Simulation summary

(100) tetragonal YCo2Ga2 surface in I4/mmm, 4.0 Å film by DFT (PBEsol) -> mean distance to the nearest neighbour 2.388 Å, distance between the film's outermost nuclei 2.956 Å, shortest distance between two atoms 2.294 Å
RbY2InS4 in P-6m2, +2% biaxial strain in the (11-20) plane, other dimensions held by DFT (r2SCAN) -> mean distance to the nearest neighbour 2.912 Å, shortest distance from Y to its first shell of neighbours 2.774 Å, longest distance from Y to its first shell of neighbours 2.795 Å
Hf3Rh4Ni in P4/mmm, on the lattice of Ti3Rh4Ni by DFT (r2SCAN) -> mean distance to the nearest neighbour 2.637 Å, mean distance from the Hf site to its 14 nearest neighbours 2.814 Å
triclinic AgHg2GaSe2S2 in P1, on the lattice of AgHg2InSe2S2 by DFT (r2SCAN) -> mean distance to the nearest neighbour 2.474 Å, mean distance from the Ga site to its 4 nearest neighbours 2.396 Å
tetragonal MnPt8 in I4/mmm, +6.75% shear strain between [100] and [001] by DFT (r2SCAN) -> mean distance to the nearest neighbour 2.692 Å, shortest distance from Pt to its first shell of neighbours 2.684 Å, longest distance from Pt to its first shell of neighbours 2.900 Å
TiNbRh4Al2 in Pmm2, on the lattice of TiNbCo4Al2 by DFT (r2SCAN) -> mean distance to the nearest neighbour 2.491 Å, mean distance from the Rh site to its 12 nearest neighbours 2.619 Å
(10-10) hexagonal Y3Pt2AgIn3 surface in P-62m, 20.0 Å film by DFT (r2SCAN) -> mean distance to the nearest neighbour 2.867 Å, distance between the film's outermost nuclei 18.50 Å, shortest distance between two atoms 2.804 Å
(11-20) hexagonal ordered LaNiGe0.5Si0.5 surface in P-6m2, 6.1 Å film by DFT (r2SCAN) -> mean distance to the nearest neighbour 2.540 Å, distance between the film's outermost nuclei 4.250 Å, shortest distance between two atoms 2.226 Å
monoclinic ordered HgGeP0.5As1.5 in C2, +1% biaxial strain in the (001) plane, other dimensions held by DFT (r2SCAN) -> mean distance to the nearest neighbour 2.469 Å, shortest distance from As to its first shell of neighbours 2.451 Å, longest distance from As to its first shell of neighbours 2.686 Å
(11-20) rhombohedral PtAu3 surface in R-3m, 4.3 Å film by DFT (r2SCAN) -> mean distance to the nearest neighbour 2.765 Å, distance between the film's outermost nuclei 2.820 Å, shortest distance between two atoms 2.510 Å
trigonal NbMo2CrN4 in P3m1, on the lattice of HfMo2CrN4 by DFT (r2SCAN) -> mean distance to the nearest neighbour 2.160 Å
trigonal MgHgZnSe3 in P3m1, -3% biaxial strain in the (11-20) plane, other dimensions held by hybrid DFT (HSE06) -> mean distance to the nearest neighbour 2.485 Å, shortest distance from Se to its first shell of neighbours 2.418 Å, longest distance from Se to its first shell of neighbours 2.603 Å
V2Ag3Zn in P4/mmm, on the lattice of V2Pt3Zn by DFT (r2SCAN) -> mean distance to the nearest neighbour 2.686 Å, mean distance from the Ag site to its 12 nearest neighbours 2.710 Å
(010) orthorhombic CoSn4 surface in Ccce, 11.5 Å film by DFT (PBEsol) -> mean distance to the nearest neighbour 2.639 Å, distance between the film's outermost nuclei 8.585 Å, shortest distance between two atoms 2.605 Å
(010) monoclinic Ti4Mo3 surface in Cm, 6.3 Å film by DFT (r2SCAN) -> mean distance to the nearest neighbour 2.551 Å, distance between the film's outermost nuclei 4.722 Å, shortest distance between two atoms 2.447 Å
(001) cubic Co5Se8 surface in F-43m, 14.5 Å film by DFT (r2SCAN) -> mean distance to the nearest neighbour 2.267 Å, distance between the film's outermost nuclei 12.14 Å, shortest distance between two atoms 2.212 Å